Computed values

PBEsol with the coupling to phonons, with spin-orbit coupling run on cubic TaC finished: γ (with SOC) = 2.59 mJ/(mol K²); vs observed: Sommerfeld coefficient 3.2 mJ/(mol K²) (B1, low-temperature specific heat)